Computed values

With r²SCAN+rVV10 with HSE06 band edges, we obtain for the Mg(101̄0)/polar orthorhombic ZrO₂(100) interface (remark: this method failed a lab check: a barrier's change between two metals on one substrate) an n-type barrier height of 0.801 eV and a p-type barrier height of 4.70 eV. In experiments on Mg on ZrO2, the Schottky barrier for electrons is 2.6 eV (ALD film on (100) Si, internal photoemission).